Simulation summary

Task: estimate the DFT-r2SCAN result for rock-salt mercury sulfide.
Answer: cell volume 169.3 Å³, number of formula units Z 4 and volume per atom 21.16 Å³

Q: What does DFT-PBEsol give for Ba2ZrPbO6 in P4/mmm?
A: The conventional cell volume (10 atoms) is 151.9 Å³ and the volume per atom is 15.19 Å³.

Q: What does DFT-r2SCAN give for NbMnAuSnSi in P2<sub>1</sub>/m?
A: The unit cell volume is 358.0 Å³ and the number of atoms in the cell is 20.

Q: What does r²SCAN+rVV10 give for KNaSnS2 in C2/m?
A: The volume of the unit cell is 553.8 Å³, the number of atoms in the cell is 20 and the volume per atom is 27.69 Å³.

Task: estimate the DFT-r2SCAN result for CuPd<sub>5</sub>AuSn in Amm2.
Answer: unit cell volume (16 atoms) 247.5 Å³ and volume per atom 15.47 Å³

Task: estimate the DFT-HSE06 result for K2AgAuS2 in Amm2.
Answer: volume of the unit cell 313.4 Å³ and number of atoms in the cell 12

Q: What does DFT-HSE06 give for ZrCo2Sb2 in I4/mmm?
A: The unit cell volume (10 atoms) is 177.8 Å³.

Task: estimate the SevenNet-0 (machine-learned potential) result for Mn<sub>2</sub>ZrTiO<sub>6</sub> in R3.
Answer: volume of the unit cell (hexagonal axes, 30 atoms) 360.3 Å³ and volume per atom 12.01 Å³